{"compound": "BaSn₃O₄(101̄4)", "space_group": "R3m", "method": "r2SCAN meta-GGA", "surface energy γ [J/m^2]": 0.22}
{"compound": "Ag2In5", "space_group": "I4/mmm", "method": "r2SCAN meta-GGA", "ρλ along the worst axis [×10⁻¹⁶ Ω m²]": 12.0}
{"compound": "V₄GaC₃", "space_group": "P6₃/mmc", "method": "r2SCAN meta-GGA", "⟨V_Bader⟩(V) [Å3]": 8.4, "⟨V_Bader⟩(Ga) [Å3]": 17.8, "⟨V_Bader⟩(C) [Å3]": 10.4}
{"compound": "Nb₃IrNi₃Si₅", "space_group": "R3m", "method": "GGA-PBEsol", "formation energy from the elements [eV/atom]": -0.38}
{"compound": "Cu₂CdSiSe₃.₅₈₃S₀.₄₁₇", "space_group": "Pmn2₁", "system": "configurationally random alloy", "method": "HSE06 hybrid DFT", "theoretical energy band gap [eV]": 1.65}
{"compound": "ScV₂Ni₉", "space_group": "P4/mmm", "method": "r2SCAN meta-GGA", "mass density [g/cm^3]": 8.21}
{"compound": "Sr4PCl5", "space_group": "Immm", "method": "r2SCAN+rVV10", "zz component of the P electric-field-gradient tensor in its principal axis system [×10²¹ V/m²]": 2.06, "η of the EFG at P": 0.46}
{"compound": "Y₄C₂Te", "space_group": "R3̄m", "method": "r2SCAN+rVV10", "occupied Te 5p band centre relative to EF [eV]": -3.33}
{"compound": "Ba2TeSe3", "space_group": "Immm", "method": "r2SCAN + SOC", "remark": "The undoped crystal's own electrons and holes change the coefficient by 10 μV/K or more up to 10²¹ per cm³ at 300 K, up to 10²¹ at 600 K and up to 10²¹ at 900 K, and the second set's often at heavier doping and lower temperature too. Those values, of which some even have their sign reversed, hang on the overlap, and on giving electrons and holes the same relaxation time. r2SCAN can close a real gap. HSE06 gives these bands no gap", "intrinsic c-axis conductivity normalised by the relaxation time τ at 600 K [×10¹⁸ per Ω m s]": 0.40, "intrinsic c-axis conductivity normalised by the relaxation time τ at 900 K [×10¹⁸ per Ω m s]": 0.42}
{"compound": "La₂IrZnC", "space_group": "P4/mmm", "method": "r2SCAN meta-GGA", "unscreened Drude plasma frequency ħω_p [eV]": 4.29, "smallest principal Drude plasma energy ħω_p [eV]": 4.06, "energy of the lowest plasmon mode [eV]": 8.14, "plasmonic figure of merit −ε′/ε″ at 633 nm": 0.48, "total solar absorptance of an opaque surface [%]": 41, "visible transmittance T_vis at a film thickness of 10 nm [%]": 34}
{"compound": "NiZrTe₂", "space_group": "Pmna", "method": "r2SCAN meta-GGA", "mass density [g/cm^3]": 6.48, "atomisation energy per atom [eV/atom]": 4.52, "Fermi-level density of states [per eV per atom]": 0.19}
{"compound": "KAsO3", "space_group": "P212121", "method": "r2SCAN meta-GGA", "bulk/shear modulus ratio": 1.84, "speed of sound (longitudinal) [km/s]": 3.61, "speed of sound (transverse waves) [km/s]": 2.02, "mean acoustic wave velocity [km/s]": 2.25, "θD [K]": 258, "theoretical minimum κL [W/m·K]": 0.63}
{"compound": "PdSi on ZnSe(110)", "method": "r2SCAN meta-GGA", "interfacial energy γ [J/m^2]": 0.99}
{"compound": "SrEuAg₂Sb₂", "space_group": "P3̄m1", "method": "HSE06 hybrid DFT", "theoretical energy band gap [eV]": 0.13}
{"compound": "HfTi2Rh5", "space_group": "Pbam", "method": "r2SCAN meta-GGA", "hafnium 5d density of states at the Fermi energy per eV per hafnium atom": 0.21, "titanium 3d density of states at the Fermi energy per eV per titanium atom": 0.46, "rhodium 4d density of states at the Fermi energy per eV per rhodium atom": 0.38}
{"compound": "La3Ni2Si3", "space_group": "Cmcm", "method": "r2SCAN meta-GGA", "5d-projected electron count per La site in the occupied bands": 2.3, "occupied La 5d band centre relative to EF [eV]": -2.21, "4f-projected electron count per La site in the occupied bands": 0.2, "occupied La 4f band centre relative to EF [eV]": -1.54, "3d-projected electron count per Ni site in the occupied bands": 8.8, "occupied Ni 3d band centre relative to EF [eV]": -2.12}